First-principles data

CoLa2O6Ti [P2_1/c] by r2SCAN+U => average QTAIM charge of La 2.15 e, average QTAIM charge of Co 1.40 e, average QTAIM charge of Ti 2.34 e, average QTAIM charge of O -1.34 e
Rb2InP [Amm2] by r2SCAN+rVV10 => electron occupation of the 4p subshell per rubidium atom 6.0, VBM-referenced center of mass of the occupied Rb 4p partial DOS -12.35 eV, electron occupation of the 5s subshell per indium atom 1.5, VBM-referenced center of mass of the occupied In 5s partial DOS -4.62 eV, electron occupation of the 5p subshell per indium atom 2.0, electron occupation of the 3p subshell per phosphorus atom 4.2
PNO [Cc] by G0W0+BSE => exciton binding energy (lowest direct state) 1.650 eV, energy of the lowest optically active exciton 6.986 eV, n at 589 nm including e–h interaction 1.742
K4NiSe4Zn [C2/m] by SevenNet-l3i5 (machine-learned potential) => isotropic shear modulus μ (Hill approximation) 12.02 GPa, Young's modulus (Voigt–Reuss–Hill average) 31.24 GPa, highest Γ-point phonon frequency of the simulation cell 199.3 cm-1, isotropic Poisson ratio (VRH) 0.300, longitudinal wave speed cL in a polycrystal 3.437 km s⁻¹, S-wave velocity of the polycrystalline material 1.838 km s⁻¹
AgI2O6Rb [Pm], on the lattice of RbKI2O6 by r2SCAN => frequency of the lowest Γ-point optical mode (negative values denote imaginary frequencies) -52.83 cm-1, mean clamped-ion dielectric constant 3.674, mean long-wavelength refractive index 1.917
Ba2MgO6Po [Fm-3m] by HSE06 => calculated energy band gap 2.02 eV
Cl4H2ScY [P-6m2] by r2SCAN+rVV10 shifted to the HSE06 gap => direct absorption onset at α = 1 μm⁻¹ 4.23 eV, calculated offset of the absorption onset above the band gap 0.00 eV, direct absorption onset at α = 10 μm⁻¹ 4.24 eV, coefficient of direct absorption for 589 nm light 0.00 per μm, ideal solar cell efficiency for a 0.5 μm thick absorber with direct absorption only 0.0 %
AlPd8 [I4/mmm] by r2SCAN => frequency of the lowest Γ-point optical mode (negative values denote imaginary frequencies) 103.8 cm-1
AuInAl [P4/nmm] by r2SCAN => stiffness coefficient c11 141 GPa, stiffness coefficient c12 64.4 GPa, stiffness coefficient c13 79.1 GPa, stiffness coefficient c33 127 GPa, stiffness coefficient c44 42.7 GPa, stiffness coefficient c66 28.6 GPa
Bi4KRb3Sr4 [I4mm], +3.6% biaxial strain in the (001) plane, other dimensions held by SCAN => calculated energy band gap 0.76 eV
P2Pd2Y [P4/nmm] by r2SCAN => σ_abs/V for a small spherical nanoparticle in water at λ = 400–700 nm 17 μm²/μm³, σ_abs/V for a small spherical nanoparticle in water at λ = 700–1350 nm 6.7 μm²/μm³
wurtzite GaAs [P63mc] by r2SCAN => maximum e33 over all directions 0.31 C/m², maximum longitudinal piezoelectric strain constant 2.2 pC/N, largest shear component of the piezoelectric strain tensor 2.7 pC/N, hydrostatic d coefficient magnitude 0.6 pC/N, highest longitudinal piezoelectric coefficient g 18.2 mV m/N, highest thickness coupling coefficient k_t² 0.5 %
Na3MnRh3S8 [R-3m] by r2SCAN => electron mass m* in the basal (ab) plane 0.74 m₀, effective electron mass in the c direction 1.2 m₀
Sr2Au2BiAs [P-6m2] by HSE06 => calculated band gap including spin-orbit coupling 0.00 eV
NTi2Zr [C2/m], double counting: fixed, bands: r2scan, kelvin: 600 by r2SCAN+DMFT at 600 K with a fixed double counting, paramagnetic => DMFT spectral gap in the paramagnetic state 0.0 eV, m*/m_band (DMFT) 1.12, DMFT Sommerfeld coefficient per mole of formula units 8.9 mJ/(mol K²), long-time μ_loc (DMFT) 0.13 μB, DMFT local moment μ_loc (instantaneous) 1.548 μB
Cd2K2O4RbTl [P4mm], 2 + 2 superlattice by HSE06 => E_form -0.90 eV atom⁻¹
Dy2O2Te [I4/mmm] by r2SCAN => frequency of the strongest Raman-active phonon 527 cm-1, average electronic dielectric constant 6.35
MgTiPt14 [P4/mmm] by r2SCAN => interband ε2 at 3 eV 14, interband ε2 at 5 eV 5.4
W4N8H7 [R3m] by rev-vdW-DF2 => mass per unit volume 8.93 g/cc, decomposition energy ΔEd (compound minus competing phases) 30 meV atom⁻¹, electronic DOS g(EF) 0.10 per eV per atom
Sr5As2OS [P4/mmm] by r2SCAN+rVV10 => rigidity modulus 34.3 GPa, Young's modulus 84.1 GPa, ν 0.22, mass per unit volume 4.21 g/cc, bulk modulus (K) 50.8 GPa, elastic anisotropy index Aᵁ 0.21
Fm-3m Li2S(110)/I-42d AgInS2(110) interface by r2SCAN+rVV10 with HSE06 band edges => valence band offset ΔEv (positive if lower in the substrate) -0.977 eV, conduction band offset ΔEc (positive if lower in the substrate) 1.89 eV
LaIrO3 [Pnma] by r2SCAN => energy above the hull (EAH) 75 meV atom⁻¹, E_coh per atom 6.15 eV atom⁻¹, mass per unit volume 9.89 g/cc, formation energy with SOC -2.243 eV atom⁻¹
Be3Ta [R-3m] by r2SCAN => root-mean-square displacement of Ta along one axis at 0 K 0.026 angstrom, root-mean-square displacement of Be along one axis at 0 K 0.062 angstrom
SrZn11 [I41/amd], (101) surface, ending in half a plane of Zn over 2 Zn by r2SCAN => specific surface energy 1.16 J/m²